Calculated properties

| crystal | space group | case | method | remark | result |
|---|---|---|---|---|---|
| ReFe | Pmma | fixed MnFe cell | PBEsol+DMFT | - | theoretical band gap Eg 0.00 eV |
| YPd2Ge2 | I4/mmm | [100] axis strained uniaxially by +0.5% | PET-OMat-S (machine-learned potential) | - | lowest ω_opt(Γ) (< 0 if imaginary) 78.72 1/cm |
| Ag2CuAsS4 | I-4 | electron carriers | HSE06 + SOC | - | Seebeck coefficient α for a doping density of 1e+18/cm³ at room temperature -281 μV K⁻¹; Seebeck coefficient α for a doping density of 1e+19/cm³ at room temperature -114 μV K⁻¹; Seebeck coefficient α for a doping density of 1e+20/cm³ at room temperature -62 μV K⁻¹; Seebeck coefficient α for a doping density of 1e+21/cm³ at room temperature -38 μV K⁻¹ |
| HfWMn4 | F-43m | - | r2SCAN | - | Mn–Mn nearest-neighbor distance 2.49 angstrom; nearest-neighbour Hf–Mn distance 2.93 angstrom; nearest-neighbour W–Mn distance 2.93 angstrom |
| Pd8Si2Te | C2/m | - | r2SCAN | - | main component Vzz of the EFG tensor at Si -0.84 ×10²¹ V/m²; quadrupole asymmetry parameter for silicon 0.36; main component Vzz of the EFG tensor at Te 6.57 ×10²¹ V/m²; quadrupole asymmetry parameter for tellurium 0.39 |
| vertical ScOBr/GeS heterostructure of monolayers | - | - | r2SCAN+rVV10 with HSE06 band edges | this method failed a lab check: barrier for holes | valence band discontinuity ΔEv (positive if higher in GeS) 2.67 eV |
| BaBiO2I(110) surface | Cmcm | terminated by Ba over I, from the bulk band edges | HSE06 | - | CBM depth below vacuum 1.00 eV |
| Cu2Al2Se3S | C2 | F on Se's site, site 2a at 0 0.73 0, in the growth that favours it most | r2SCAN with HSE06 band edges | - | formation energy for EF in the middle of the band gap 2.13 eV |
| In4Al3As2Sb5 | R3m | +2% uniaxial strain along [0001] | r2SCAN | without LO-TO splitting | highest-frequency Γ mode without LO–TO splitting 341 1/cm |
| BaCuP | P6_3/mmc | - | r2SCAN + SOC | The undoped crystal's own electrons and holes change the coefficient by 10 μV/K or more up to 10²⁰ per cm³ at 300 K, up to 10²¹ at 600 K and up to 10²¹ at 900 K, and the second set's often at heavier doping and lower temperature too. Those values, of which some even have their sign reversed, hang on the overlap, and on giving electrons and holes the same relaxation time. r2SCAN can close a real gap. HSE06 gives these bands no gap | Seebeck coefficient at zero doping and T = 300 K -1 μV K⁻¹; Seebeck coefficient at zero doping and T = 600 K 0 μV K⁻¹ |
| Ba8Pt3Ag | R-3m | - | r2SCAN+rVV10 | - | Drude plasma energy ħΩ_p 2.45 eV; root-mean-square Fermi velocity 3.84 ×10⁵ m/s; product of resistivity and mean free path 34.1 ×10⁻¹⁶ Ω m²; spin polarization of the current -1 % |
| BaAgZnF6 | C2 | - | r2SCAN and HSE06 | signs depend on the cell's orientation | e14 -0.16 C/m²; e16 0.38 C/m²; e21 0.20 C/m²; e22 0.34 C/m²; e23 0.17 C/m²; e25 0.01 C/m² |
| Sr5SnSi2 | I4/mcm | - | r2SCAN | - | modulus of rigidity 24.9 GPa; tensile modulus 59.8 GPa; Poisson's ratio (μ) 0.20; mass density 3.73 g cm⁻³; B 33.1 GPa; elastic anisotropy index Aᵁ 0.28 |
| V3W | P4/mmm | - | r2SCAN | - | mean atoms-in-molecules (AIM) charge on V 0.41 e; mean atoms-in-molecules (AIM) charge on W -1.24 e |
| NiBr3 | R-3 | - | r2SCAN+U+rVV10 | - | main component Vzz of the EFG tensor at Ni 0.42 ×10²¹ V/m²; quadrupole asymmetry parameter for nickel 0.00; Ni quadrupolar coupling magnitude 1.63 MHz; highest ν_NQR(Ni) 0.815 MHz; main component Vzz of the EFG tensor at Br -31.8 ×10²¹ V/m²; quadrupole asymmetry parameter for bromine 0.74 |
| Tl2HgSnTe4 | I-42m | - | r2SCAN+rVV10 | - | mass density 7.90 g cm⁻³; energy above the convex hull of competing phases -17 meV per atom; cohesive energy per atom 2.66 eV atom⁻¹ |
| C29H23OP | Cc | - | rVV10 | - | min. O–1NN distance 1.512 angstrom; longest O–X distance (X = first-shell neighbor) 1.512 angstrom |
| CaAuSi | Imm2 | - | r2SCAN | - | modulus of rigidity 50.7 GPa; tensile modulus 127 GPa; Poisson's ratio (μ) 0.25; mass density 7.33 g cm⁻³; B 82.5 GPa; elastic anisotropy index Aᵁ 0.24 |
| CrNbVO6 | P4_2nm | - | r2SCAN+U | - | saturation magnetization 0.49 T |
| K3Pd2O4 | Cmcm | - | r2SCAN | - | volume per atom 17.6 Å³ per atom |
| KAcCl4 | Imma | - | PBEsol | - | volume per atom 30.1 Å³ per atom |
| K3CrH6 | Fm-3m | Cr_i^0 center, 40-atom supercell, elemental reference states | PBEsol | - | formation energy E_f 3.72 eV |
| Ba2LaTi3O9 | Cmmm | v_Ti^0 center, Wyckoff position 4j (0, 0.17, 0.5), Ti-rich limit | r2SCAN+U | - | energy of formation with atoms fixed at their unrelaxed positions 8.23 eV |
| NaLiBa2H6 | Fm-3m | - | r2SCAN | - | main component Vzz of the EFG tensor at Na 0.00 ×10²¹ V/m²; main component Vzz of the EFG tensor at Li 0.00 ×10²¹ V/m²; main component Vzz of the EFG tensor at Ba 0.00 ×10²¹ V/m²; main component Vzz of the EFG tensor at H 0.168 ×10²¹ V/m²; quadrupole asymmetry parameter for hydrogen 0.00; H quadrupolar coupling magnitude 0.012 MHz |
| ZrAgGa | P-62m | - | r2SCAN | - | Fermi-level DOS projected onto Zr 4d orbitals (per eV per Zr atom) 0.57; Fermi-level DOS projected onto Ag 4d orbitals (per eV per Ag atom) 0.035; Fermi-level DOS projected onto Ga 4s orbitals (per eV per Ga atom) 0.003; Fermi-level DOS projected onto Ga 4p orbitals (per eV per Ga atom) 0.18 |
| MnRu2Zn | P4/mmm | - | r2SCAN | - | volume per atom 13.3 Å³ per atom |
| LiBa2IO6 | Fm-3m | - | r2SCAN shifted to the HSE06 gap | - | threshold energy for direct absorption of 10 per micrometer 5.46 eV; α at 589 nm (direct transitions only) 0.00 per μm; ideal solar cell efficiency for a 0.5 μm thick absorber with direct absorption only 0.0 % |
| ScGaO3 | R-3 | - | r2SCAN | - | oxygen 2p occupation number per atom 5.0; mean energy of the filled oxygen 2p states measured from the valence band edge -1.82 eV |
| ZnBe2Se3 | Cc | N_Se center, Wyckoff position 4a (0.13, 0.26, 0.87) | HSE06 | - | (0/−) acceptor level above the valence band 0.10 eV; (0/−) acceptor level below the conduction band 3.43 eV |
| MgFeSnO4 | Imma | - | r2SCAN+U | - | magnitude of the Fe spin magnetic moment with spin-orbit coupling 3.48 μ_B |
| K3DyAs2S8(11-1) surface | C2/c | terminated by a half layer of K over K and S | r2SCAN+rVV10 | - | γ_surf 0.28 J m-2 |
| Sr3CuTe2O9 | P-3m1 | - | r2SCAN | - | B0 131 GPa |